| formula | symmetry | theory | remark | ΔE vs. BCC [meV atom⁻¹] |
|---|---|---|---|---|
| Rb (elemental rubidium) | I4/mmm, no. 139 | WC | doubtful: it includes the strain energy of another functional's geometry | 0.040 |